## Ni3P2Sn2 (#166)
r2SCAN meta-GGA results
N(E) within ~0.2 eV of E_F: 0.538 states/eV per atom

## B6MnNb2 (#191)
r2SCAN meta-GGA results
shear modulus G: 170.3 GPa
tensile modulus: 411 GPa